Within r2SCAN+rVV10, Co4Ni2Pt3 (C2/m) is found to have a cell volume V (18 atoms) of 224.1 Å³ and a volume per atom of 12.45 Å³.